LDA gives TiTaCo6 [P4/mmm] a cell volume (Z = 1) of 87.64 Å³.
RPBE predicts that AlB2-type ZrB2 has a unit cell volume of 31.32 Å³ and a number of atoms in the cell of 3.